DFT results

[GGA-PBEsol] trigonal RbKZn₂Bi₂ (space group P3̄m1, No. 164): cell volume V = 204.3 Å³, number of atoms in the cell = 6
[r²SCAN] orthorhombic La₂IrCuGe₄ (space group Amm2, No. 38): unit cell volume (16 atoms) = 328.5 Å³, volume per atom = 20.53 Å³
[GGA-PBEsol] Y2GeS (space group R-3m): cell volume (hexagonal axes, Z = 3) = 270.3 Å³, volume per atom = 22.52 Å³
[GGA-PBEsol] monoclinic IrAgCu₂ (space group P2/m, No. 10): unit cell volume = 53.94 Å³, number of formula units Z = 1
[r²SCAN] Heusler HoAg₂In: unit cell volume = 330.9 Å³, number of atoms in the cell = 16
[PET-OMat-S (machine-learned potential)] rutile vanadium dioxide (space group P4₂/mnm, No. 136): cell volume V = 61.82 Å³, number of atoms in the cell = 6, volume per atom = 10.30 Å³
[DFT-LDA] TaWS3Se (space group P3m1): unit cell volume = 109.0 Å³, number of atoms in the cell = 6
[GGA-PBE] tetragonal MnFe₃Pd₂Ni₂ (space group P4mm, No. 99): volume of the conventional unit cell = 102.9 Å³, number of atoms in the cell = 8, volume per atom = 12.86 Å³
[r²SCAN] tetragonal LaIr₂B₂N (space group I4/mmm, No. 139): volume of the conventional unit cell (12 atoms) = 153.6 Å³, volume per atom = 12.80 Å³
[GGA-PBEsol] monoclinic Y₅Sc₃As₄P₄ (space group C2/m, No. 12): unit cell volume = 685.5 Å³, number of atoms in the cell = 32, volume per atom = 21.42 Å³
[SOGGA] PbMg4TeS2Se2 (space group Cm): cell volume V = 436.9 Å³, number of atoms in the cell = 20
[WC] TlCuBrI (space group P3m1): cell volume V (4 atoms) = 139.2 Å³
[r²SCAN] orthorhombic Pb₃SnS₂Se₂ (space group Pmm2, No. 25): unit-cell volume (8 atoms) = 221.7 Å³
[vdW-DF3-opt2] Be3SO2 (space group Cmc21): unit cell volume = 215.8 Å³, number of formula units Z = 4
[PBEsol+D3] rhombohedral cesium hexafluoroaurate (space group R3̄m, No. 166): unit cell volume (hexagonal axes, 24 atoms) = 415.8 Å³, volume per atom = 17.32 Å³
[HSE] rhombohedral Sr₃Lu(BO₃)₃ (space group R3̄, No. 148): cell volume V (hexagonal axes) = 1242 Å³, number of atoms in the cell = 96